Hf6PtSe2 in #157, P substituting for Se, sublattice concentration 1/12 / GAM (remark: doubtful: it includes the strain energy of another functional's geometry) / substitution energy: -1.25 eV
Ba2NdSbO6 in #148, vacant Ba site, in the growth environment that most promotes this defect / r2SCAN with HSE06 band edges / formation energy with Fermi level in mid gap: -0.08 eV
Zn2PN3 in Cmc21, +1% uniaxial strain along [100] / PBEsol / energy relative to the unstrained cell: 0.870 meV/atom / uniaxial stress, positive in tension: 2.685 GPa
Ni2RhGa in P4/mmm / r2SCAN / elastic constant (C11): 257 GPa / elastic constant (C12): 227 GPa / elastic constant (C13): 155 GPa / elastic constant (C33): 259 GPa / elastic constant (C44): 112 GPa / elastic constant (C66): 144 GPa
Ca2MnZrO6 in P21/c, at 600 K / r2SCAN+U / frequency below which heat is carried in 100 nm grains (50%): 97 cm-1 / frequency below which heat is carried in 100 nm grains (90%): 350 cm-1
CaMnBi2 in #129, (100) surface, terminated by CaMnBi2 over CaMnBi2 / r2SCAN+rVV10 / tensile surface stress averaged over directions: 0.6 N/m
glassy As17Te13Se58S12 / r2SCAN+rVV10 (remark: a learned potential made the glass) / density: 4.346 g/cm³ / Young's modulus: 14.158 GPa / mean coordination: 2.200 / mean bond length: 2.419 Å / formation energy: 0.046 eV/atom
Lu2PtO2 in #139 / MS2 (remark: doubtful: it includes the strain energy of another functional's geometry) / formation energy: -2.56 eV/atom
Nb2CoIrNi8 in #115 / r2SCAN / net magnetic moment: 0.34 μB/atom
GdTaO4(001)/NaCl(110) stack / r2SCAN+rVV10 / work of separation: 0.754 J/m² / shortest distance across: 2.22 Å / interface dipole: 0.981 eV
Zn2Si2As3Sb in C2 / SevenNet-0 (machine-learned potential) (remark: without LO-TO splitting) / highest zone-center phonon frequency: 329 cm-1
NaTl2Rh3F12 in #166 / r2SCAN / theoretical least direct gap with spin-orbit coupling: 1.44 eV
Ag2SnF6 in #14 / r2SCAN / bulk modulus: 19 GPa
CsZn2 in #74 / r2SCAN / formation energy: 0.12 eV/atom
ZnSe(110) with a ZrW2(110) overlayer / r2SCAN+rVV10 with HSE06 band edges (remark: this method failed a lab check: a barrier's change between two metals on one substrate) / electron barrier: 0.335 eV / hole barrier: 2.01 eV
SrLaAgTe3 in #63 / HSE06 / theoretical least direct gap: 1.84 eV / theoretical band gap with spin-orbit coupling: 1.34 eV / theoretical least direct gap with spin-orbit coupling: 1.65 eV
HfIr3B4 in P63/m / r2SCAN+SOC (remark: The undoped crystal's own electrons and holes change the coefficient by 10 μV/K or more up to 10²¹ per cm³ at 300 K, up to 10²¹ at 600 K and up to 10²¹ at 900 K, and the second set's often at heavier doping and lower temperature too. Those values, of which some even have their sign reversed, hang on the overlap, and on giving electrons and holes the same relaxation time. r2SCAN can close a real gap. HSE06 gives these bands no gap) / undoped Seebeck coefficient (a, 300 K): -10 μV/K / undoped Seebeck coefficient (a, 600 K): -14 μV/K / undoped Seebeck coefficient (a, 900 K): -18 μV/K / undoped Seebeck coefficient (c, 300 K): 8 μV/K / undoped Seebeck coefficient (c, 600 K): 12 μV/K / undoped Seebeck coefficient (c, 900 K): 11 μV/K
Fe3GaSn2 in #191 / r2SCAN / formation energy: 0.00 eV/atom
BaAs2O6 in #162, n-type conduction / HSE06+SOC / Seebeck coefficient at 600 K (doping 1e+18 per cm³): -486 μV/K / Seebeck coefficient at 600 K (doping 1e+19 per cm³): -291 μV/K / Seebeck coefficient at 600 K (doping 1e+20 per cm³): -119 μV/K
2H-aluminium nitride, B substituting for Al neighboring Ga substituting for Al / HSE06 / net spin moment (charge +1): 1 μB / net spin moment (charge 0): 0 μB
YPd2Pt in #123 / r2SCAN / unscreened plasma energy of free electrons: 5.01 eV / least unscreened plasma energy over polarisations: 4.70 eV / lowest plasmon: 8.54 eV / sunlight absorbed by an opaque piece: 48 % / daylight through a 10 nm film: 15 % / width of hyperbolic range: 0.00 eV
Sr5In4Sn in #123 / r2SCAN / theoretical band gap with spin-orbit coupling: 0.00 eV
K3PdH5 in #127 / r2SCAN / bulk over shear modulus: 1.83 / longitudinal sound speed: 3.65 km/s / transverse sound speed: 2.05 km/s / mean sound speed: 2.28 km/s / Debye temperature: 263 K / minimum lattice thermal conductivity: 0.64 W/(m K)
AuSb2As in #25 / r2SCAN / electrons per atom (filled shells, As 4s): 1.7 / band centre from the Fermi level (filled shells, As 4s): -11.00 eV / electrons per atom (filled shells, As 4p): 3.5 / band centre from the Fermi level (filled shells, As 4p): -3.63 eV
ZnGaPO in Pmc21 / r2SCAN / volume: 15.6 Å³/atom
BaPtCuZn in R3m / r2SCAN / volume: 23.1 Å³/atom
Mo3C2P in R32 / r2SCAN / volume: 11.8 Å³/atom
Ti8Mo2Os in #12 / r2SCAN / formation energy: -0.18 eV/atom
CdZnGe2P4 in #82 / r2SCAN / lattice thermal conductivity along a at 300 K by the Boltzmann equation in r2SCAN: 19.38 W/(m K) / lattice thermal conductivity along b at 300 K by the Boltzmann equation in r2SCAN: 19.38 W/(m K) / lattice thermal conductivity along c at 300 K by the Boltzmann equation in r2SCAN: 19.09 W/(m K) / free path beyond which half of the heat is carried at 300 K by the Boltzmann equation in r2SCAN: 370.2 nm / mean lattice thermal conductivity with one isotope of each element at 300 K by the Boltzmann equation in r2SCAN: 20.50 W/(m K) / share of the heat-carrying phonons' scattering that is by four-phonon collisions at 300 K by the Boltzmann equation in r2SCAN: 9.5 %
NaPdCl4 in P21/c / r2SCAN+rVV10 / net magnetic moment: 0.00 μB/atom
V4Fe3Ru in P4/mmm / r2SCAN / interband ε2 (0.5 eV): 84 / interband ε2 (0.75 eV): 51 / interband ε2 (1 eV): 36 / interband ε2 (1.25 eV): 31 / interband ε2 (1.5 eV): 27 / interband ε2 (2 eV): 21
Zr3SnN2 in #194 / r2SCAN / electrons per atom (filled shells, N 2p): 4.1 / band centre from the Fermi level (filled shells, N 2p): -5.27 eV